Al5La3 (space group Cmcm) by DFT (r2SCAN) -> states at the Fermi level per eV per atom of its element (La 5d) 0.98, states at the Fermi level per eV per atom of its element (La 4f) 0.067, states at the Fermi level per eV per atom of its element (Al 3p) 0.34
Ba3Ga2Ge3 (space group Cmcm) by DFT (r2SCAN) -> states at the Fermi level per eV per atom of its element (Ba 5d) 0.29, states at the Fermi level per eV per atom of its element (Ga 4s) 0.024, states at the Fermi level per eV per atom of its element (Ga 4p) 0.12, states at the Fermi level per eV per atom of its element (Ge 4s) 0.023, states at the Fermi level per eV per atom of its element (Ge 4p) 0.24